crystal	space group	system	functional	result
Cd2Mg3S3Se2	Imm2	-	PBEsol	lowest optical phonon at the zone centre (negative if imaginary) 37.29 cm⁻¹
Cu4Si	I4/m, No. 87	+0.75% uniaxial deformation along [001]	r2SCAN	lowest optical phonon at the zone centre (negative if imaginary) 131.1 cm⁻¹
Li5Se	P-62m, No. 189	-	MACE-MPA-0 (machine-learned potential)	lowest optical phonon at the zone centre (negative if imaginary) -43.27 cm⁻¹
CuC2NH2Br	P-1	+1.2% biaxial strain in the (010) plane	r²SCAN+D3(BJ)	lowest optical phonon at the zone centre (negative if imaginary) 46.17 cm⁻¹
Ta2TiAlN2	P4/nmm, No. 129	-	PBEsol	lowest optical phonon at the zone centre (negative if imaginary) 55.30 cm⁻¹
Al3SbSe2	Immm, No. 71	at p = 0.5 GPa	PET-OMat-S (machine-learned potential)	lowest optical phonon at the zone centre (negative if imaginary) -44.86 cm⁻¹
LaCdAsO	P4/nmm, No. 129	constrained to the LaZnAsO lattice	r2SCAN	lowest optical phonon at the zone centre (negative if imaginary) 68.51 cm⁻¹
Ti5Ir3	Im-3m, No. 229	-	PBEsol	lowest optical phonon at the zone centre (negative if imaginary) 106.4 cm⁻¹
Ti4InSnC2	P-6m2, No. 187	-	PET-OMAD-S (machine-learned potential)	lowest optical phonon at the zone centre (negative if imaginary) 65.60 cm⁻¹
ordered Mg0.6Zn0.4O	I4/mmm, No. 139	-	PBEsol	lowest optical phonon at the zone centre (negative if imaginary) 115.1 cm⁻¹; mean lattice thermal conductivity at 300 K 13.01 W/(m K); lattice thermal conductivity across the c axis at 300 K 14.26 W/(m K); mean lattice thermal conductivity at 300 K with a single isotope of each element 13.29 W/(m K)
Mg6IrAg2	P-3m1, No. 164	-	PET-OMAD-S (machine-learned potential)	lowest optical phonon at the zone centre (negative if imaginary) 51.46 cm⁻¹
K2LiScI2Br4	I4/m, No. 87	(110)-plane biaxial strain: +0.75%	PBEsol	lowest optical phonon at the zone centre (negative if imaginary) 14.06 cm⁻¹; mean electronic relative permittivity 3.862; long-wavelength refractive index (mean over directions) 1.965
Nb2V2Si3	C2/m	-	MACE-MPA-0 (machine-learned potential)	lowest optical phonon at the zone centre (negative if imaginary) 88.63 cm⁻¹
Pt5Au	P4/mmm, No. 123	(001)-plane biaxial strain: +1.2%	EAM (force field)	lowest optical phonon at the zone centre (negative if imaginary) 50.34 cm⁻¹
La2FeZnO6	R-3	-	PBEsol	lowest optical phonon at the zone centre (negative if imaginary) 56.83 cm⁻¹
Sn7C	Pm, No. 6	-	HSE06	lowest optical phonon at the zone centre (negative if imaginary) 26.49 cm⁻¹